DFT results

Within r2SCAN, Ca2Pd3Ge (R-3m) is found to have a unit cell volume (hexagonal axes, 18 atoms) of 336.4 Å³ and a volume per atom of 18.69 Å³.
Within r2SCAN, Sr3Mg7Ga4 (C2/m) is found to have a volume of the conventional unit cell (Z = 2) of 702.0 Å³ and a volume per atom of 25.07 Å³.
Cu4TiS4 (I-42m) was studied in r2SCAN, where its unit cell volume equals 309.2 Å³, its number of formula units Z equals 2 and its volume per atom equals 17.18 Å³.
HfSiC2 (P63mc) was studied in SevenNet-l3i5 (machine-learned potential), where its volume of the unit cell equals 108.4 Å³ and its number of formula units Z equals 2.